Computed values

We ran r2SCAN+rVV10 on C4H6N2O4 (P-1) and found that its E above hull is 151 meV atom⁻¹, its atomisation energy per atom is 4.75 eV per atom and its crystal density is 1.77 g/cm³.

When NbCs3PoS3 (R3m) is calculated with r2SCAN+rVV10, the E above hull is 86 meV atom⁻¹, the atomisation energy per atom is 3.88 eV per atom, the crystal density is 4.18 g/cm³ and the formation energy with SOC is -1.265 eV per atom.

When Ir2HgO6 (C2/m) is calculated with r²SCAN, the E above hull is 92 meV atom⁻¹, the atomisation energy per atom is 4.19 eV per atom, the crystal density is 9.87 g/cm³ and the formation energy with SOC is -0.678 eV per atom.

When Cd2O3H2 (P-3m1) is calculated with r2SCAN+rVV10, the E above hull is 30 meV atom⁻¹, the atomisation energy per atom is 3.46 eV per atom and the crystal density is 5.99 g/cm³.

We ran r²SCAN on Sn2GeF6 (P-1) and found that its E above hull is 34 meV atom⁻¹, its atomisation energy per atom is 4.07 eV per atom, its crystal density is 4.41 g/cm³ and its formation energy with SOC is -2.322 eV per atom.

When Ho2PmK3S6 (C2/m) is calculated with r2SCAN+rVV10 (remark: 4f levels left out), the E above hull is 3 meV atom⁻¹ and the crystal density is 4.22 g/cm³.

We ran r²SCAN on BaBeH4 (P42/nmc) and found that its E above hull is 6 meV atom⁻¹, its atomisation energy per atom is 3.05 eV per atom and its crystal density is 3.24 g/cm³.

When PdNa4GeO6 (C2) is calculated with r²SCAN, the E above hull is 19 meV atom⁻¹, the atomisation energy per atom is 4.03 eV per atom and the crystal density is 4.74 g/cm³.